Computed values

Q: What does DFT-r2SCAN give for CuSe [#216]?
A: The unit cell volume (8 atoms) is 160.8 Å³.

Q: What does r2SCAN+rVV10 give for CClFY2 [#156]?
A: The unit cell volume is 89.60 Å³ and the number of atoms in the cell is 5.